First-principles data

| compound | space group | system | method | result |
|---|---|---|---|---|
| NaTl₂IrO₆ | R3, rhombohedral | - | r²SCAN | energy above the hull (EAH) 30 meV atom⁻¹; cohesive energy (E_coh) 3.91 eV/atom; density of states at the Fermi level 0.09 per eV per atom; bare electronic specific heat coefficient γ 2.0 mJ/(mol K²); density 9.14 g cm⁻³; formation enthalpy with spin-orbit coupling -0.954 eV/atom |
| Ta3Zr2Fe2 | C2/m | -2.4% biaxial strain in the (001) plane | PBEsol+DMFT | γ 14.490 mJ/(mol K²) |
| La₃Ni₂B₂N₃ | I4/mmm, tetragonal | - | r²SCAN, quasi-harmonic to first order, at constant pressure, with the electrons' part, if any | constant-pressure heat capacity C_p at 300 K computed with the r2SCAN functional 213 J/(mol K) |
| Nb₂Fe₃Ga | P6₃/mmc, hexagonal | - | r²SCAN | energy above the hull (EAH) 7 meV atom⁻¹; cohesive energy (E_coh) 5.14 eV/atom; density of states at the Fermi level 0.98 per eV per atom; bare electronic specific heat coefficient γ 13.86 mJ/(mol K²); density 8.43 g cm⁻³ |
| LaIrGe | I41md | - | r²SCAN | vib. entropy (50 K) 21.6 J/(mol K); vib. entropy (100 K) 54.0 J/(mol K); vib. entropy (200 K) 98.7 J/(mol K); vib. entropy (298 K) 126.9 J/(mol K); vib. entropy (600 K) 178.2 J/(mol K); vib. entropy (1000 K) 216.3 J/(mol K) |
| Pd₅Ga₃ | Cmmm, orthorhombic | - | r²SCAN | energy above the hull (EAH) 29 meV atom⁻¹; cohesive energy (E_coh) 4.25 eV/atom; density of states at the Fermi level 0.34 per eV per atom; bare electronic specific heat coefficient γ 6.40 mJ/(mol K²); density 10.56 g cm⁻³ |
| HfTa₃C₄ | R-3m, rhombohedral | - | r²SCAN, harmonic, at constant volume | r2SCAN harmonic phonon heat capacity at 298 K 148.0 J/(mol K) |
| Ag₃Au₁₂In | P-6m2, hexagonal | - | r²SCAN | energy above the hull (EAH) 6 meV atom⁻¹; cohesive energy (E_coh) 3.33 eV/atom; density of states at the Fermi level 0.30 per eV per atom; bare electronic specific heat coefficient γ 11.4 mJ/(mol K²); density 16.45 g cm⁻³; formation enthalpy with spin-orbit coupling -0.072 eV/atom |
| Ca₂NiO₃F | P4/nmm, tetragonal | on the lattice of Sr2NiO3F | PBEsol+DMFT | γ 54.173 mJ/(mol K²) |
| ZrAt₂Cl | Cmcm, orthorhombic | - | r²SCAN+rVV10 | energy above the hull (EAH) 8 meV atom⁻¹; density of states at the Fermi level 0.22 per eV per atom; bare electronic specific heat coefficient γ 2.04 mJ/(mol K²); density 6.22 g cm⁻³; formation enthalpy with spin-orbit coupling -1.162 eV/atom |
| Mg₁₄TiCu | Amm2, orthorhombic | - | r²SCAN | energy above the hull (EAH) 80 meV atom⁻¹; cohesive energy (E_coh) 1.97 eV/atom; density of states at the Fermi level 0.41 per eV per atom; bare electronic specific heat coefficient γ 15.5 mJ/(mol K²); density 2.22 g cm⁻³ |
| Hf2VZn | P4/mmm | (110) surface, 6.9 Å film | PBEsol+DMFT | γ 25.260 mJ/(mol K²) |